r²SCAN+rVV10 predicts that Ba4PdCu intermetallic (space group P2/m, no. 10) has an interstitial electron count per f.u. of 0.05.
r2SCAN gives Sr5AuZn2 intermetallic (space group I4/mcm, no. 140) an interstitial electron count per f.u. of 0.16.
r2SCAN predicts that Y10PdAl3 intermetallic (space group P63/mmc, no. 194) has an interstitial electron count per f.u. of 0.71.
r2SCAN gives the barium iridium boride Ba7Ir12B12 (space group R-3m, no. 166) an interstitial electron count per f.u. of 0.33.